CuVO4 in Imma, (001) surface, ending in 2 O over V, from the bulk band edges by HSE06 hybrid DFT -> surface ionization energy 8.82 eV
Ag2AlBS4 in #82, (102) surface plane, outermost layer 2 S, subsurface Ag2AlBS, from the bulk band edges by r2SCAN meta-GGA -> surface ionization energy 6.15 eV
GeO4Ti in #65, (110) surface plane, outermost layer O, subsurface Ge, from the bulk band edges by r2SCAN meta-GGA -> surface ionization energy 8.54 eV
O12Ti4Y3 in #62, (100) surface plane, outermost layer 2 O, subsurface Y and O, from the bulk band edges by HSE06 hybrid DFT -> surface ionization energy 4.07 eV
BaCaFe4O8 in P-31m, (0001) surface, ending in half a plane of Ca over 3 O, from the bulk band edges by r²SCAN+U -> surface ionization energy 4.17 eV
Cs3AlTe3 in P21/c, (100) surface, ending in Cs over CsTe, from the bulk band edges by HSE06 hybrid DFT -> surface ionization energy 4.04 eV
CrCu2GaO4 in #164, (01-11) surface plane, outermost layer a half-occupied layer of Cr, subsurface O, from the bulk band edges by r²SCAN+U -> surface ionization energy 4.32 eV
Be2SnGeP4 in I-4, (101) surface, ending in half a plane of P over Be, from the bulk band edges by HSE06 hybrid DFT -> surface ionization energy 5.18 eV
MgHg2CdS4 in I-42m, (102) surface, ending in MgHg2CdS4 over MgHg2CdS4, from the bulk band edges by r²SCAN+rVV10 -> surface ionization energy 6.13 eV
Ca4O5Sr in #12, (010) surface plane, 3.4 Å film by r2SCAN meta-GGA -> surface ionization energy 3.79 eV
Cr2Ge2Ni2O9 in #165, (01-12) surface plane by r²SCAN+U -> surface ionization energy 5.90 eV
Ba4GePd2 in #122, (100) surface plane by r2SCAN meta-GGA -> surface ionization energy 2.04 eV
LuAP in #62, (001) surface plane, outermost layer 2 O, subsurface O, from the bulk band edges by HSE06 hybrid DFT -> surface ionization energy 7.56 eV
Ba2HoTaO6 in Fm-3m, (110) surface, 5.9 Å film by DFT (PBEsol) -> surface ionization energy 4.39 eV
Ca2GaMoO6 in #14, (001) surface plane, outermost layer 2 O, subsurface GaMo, from the bulk band edges by HSE06 hybrid DFT -> surface ionization energy 5.36 eV
GaLa3OS5 in #62, (001) surface plane, outermost layer S, subsurface GaS, from the bulk band edges by r2SCAN meta-GGA -> surface ionization energy 6.34 eV